Q: What does r²SCAN give for Ba₇Sr intermetallic in No. 225?
A: The E_coh per atom is 1.99 eV/atom and the mass density is 3.31 g/cm³.

Q: What does r2SCAN+rVV10 give for K3O in C2/m?
A: The E_coh per atom is 2.29 eV/atom and the mass density is 1.39 g/cm³.

Q: What does r2SCAN+rVV10 give for Ba4Te3 in R-3m?
A: The E_coh per atom is 4.10 eV/atom, the mass density is 4.59 g/cm³ and the ΔH_f (incl. SOC) is -1.753 eV/atom.

Q: What does r²SCAN give for Sr4CaAg in P4/mmm?
A: The E_coh per atom is 2.09 eV/atom and the mass density is 3.10 g/cm³.

Task: estimate the r²SCAN result for the nickel vanadium sulfide NiV₅S₈ in No. 216.
Answer: E_coh per atom 4.78 eV/atom

Q: What does r2SCAN+rVV10 give for Tl₃LiTe₂Se₆ in No. 12?
A: The E_coh per atom is 2.87 eV/atom, the mass density is 6.97 g/cm³ and the ΔH_f (incl. SOC) is -0.348 eV/atom.

Experimentally, SiS2 (Ibam) has a cohesive energy of 4.21 eV per atom (heats of formation).
Q: What does AFQMC give for SiS₂ (silicon disulfide) in No. 58?
A: The E_coh per atom is 4.016 eV/atom.

Task: estimate the r2SCAN+rVV10 result for the lithium iodide LiI₇ in No. 2.
Answer: E_coh per atom 1.78 eV/atom, mass density 4.51 g/cm³ and ΔH_f (incl. SOC) -0.302 eV/atom

Q: What does r²SCAN give for Ni₂Pd₉Zn intermetallic in No. 123?
A: The E_coh per atom is 4.06 eV/atom and the mass density is 11.14 g/cm³.

Task: estimate the r2SCAN+rVV10 result for the barium copper silicide Ba₂Cu₂Si in No. 166.
Answer: E_coh per atom 3.72 eV/atom and mass density 5.03 g/cm³

Q: What does AFQMC give for C₃H₁₂AlN in No. 160?
A: The E_coh per atom is 3.631 eV/atom.

Task: estimate the r2SCAN+rVV10 result for Rb2PbPaSe4 in P2/m.
Answer: E_coh per atom 4.19 eV/atom, mass density 5.94 g/cm³ and ΔH_f (incl. SOC) -1.359 eV/atom

Q: What does r²SCAN give for Y₇AsP₅ in No. 63?
A: The E_coh per atom is 5.46 eV/atom and the mass density is 4.55 g/cm³.

Q: What does r2SCAN+rVV10 give for Li₂SeI₆ in No. 148?
A: The E_coh per atom is 2.22 eV/atom, the mass density is 4.79 g/cm³ and the ΔH_f (incl. SOC) is -0.590 eV/atom.

Task: estimate the r²SCAN result for Ba2Ru3O9 in I23.
Answer: E_coh per atom 5.27 eV/atom

Task: estimate the r²SCAN result for BaSr₂Mg intermetallic in No. 99.
Answer: E_coh per atom 1.85 eV/atom and mass density 2.83 g/cm³

Q: What does AFQMC give for AlSiTe in No. 166?
A: The E_coh per atom is 3.907 eV/atom.

Task: estimate the r2SCAN+rVV10 result for the rubidium actinium uranium selenide Rb₃AcU₂Se₆ in No. 12.
Answer: E_coh per atom 4.65 eV/atom, mass density 5.90 g/cm³ and ΔH_f (incl. SOC) -1.742 eV/atom

Q: What does r²SCAN give for Ba₇Ca intermetallic in No. 225?
A: The E_coh per atom is 2.01 eV/atom and the mass density is 3.26 g/cm³.

Task: estimate the r²SCAN result for the neptunium plutonium oxide Np₂PuO₆ in No. 71.
Answer: E_coh per atom 6.88 eV/atom, mass density 11.32 g/cm³ and ΔH_f (incl. SOC) -3.662 eV/atom

Task: estimate the r2SCAN+rVV10 result for Cs3NpPu3Te8 in R-3m.
Answer: E_coh per atom 3.94 eV/atom, mass density 6.20 g/cm³ and ΔH_f (incl. SOC) -1.351 eV/atom

Task: estimate the AFQMC result for SiF₄ (tetrafluorosilane) in No. 217.
Answer: E_coh per atom 5.042 eV/atom

Task: estimate the r2SCAN+rVV10 result for the strontium nitride Sr₃N in No. 193.
Answer: E_coh per atom 3.18 eV/atom and mass density 3.11 g/cm³